compound, space group, theory, result
AgBa2, I4/mmm, r2SCAN+rVV10, cohesion energy 2.70 eV/atom; ρ_calc 4.98 g cm⁻³
Pt2Ni5Cr, Pbam, r2SCAN, cohesion energy 4.87 eV/atom; E_coh with spin-orbit coupling 4.68 eV/atom
Pu2NpK2S6, C2/m, r2SCAN+rVV10, cohesion energy 4.90 eV/atom; ρ_calc 5.23 g cm⁻³
GaCsNH, P3m1, AFQMC, cohesion energy 2.900 eV/atom
RbICl2, R-3m, AFQMC, cohesion energy 2.468 eV/atom
Cs3Ac2NpTe6, C2/m, r2SCAN+rVV10, cohesion energy 4.16 eV/atom; ρ_calc 5.82 g cm⁻³; formation energy with SOC -1.624 eV/atom
Y6La5Ca, C2/m, r2SCAN, cohesion energy 3.83 eV/atom; ρ_calc 4.88 g cm⁻³
YbRaF5, C2/c, r2SCAN, cohesion energy 5.27 eV/atom; ρ_calc 7.61 g cm⁻³; formation energy with SOC -4.159 eV/atom